Simulation summary

compound, symmetry, method, result
hexagonal CeNi2Al3, "P6/mmm, no. 191", DFT-PBEsol, cell volume V (Z = 1) 94.80 Å³; volume per atom 15.80 Å³
tetragonal Rh2Zn, "I4/mmm, no. 139", DFT-PBEsol, volume of the conventional unit cell (6 atoms) 80.94 Å³; volume per atom 13.49 Å³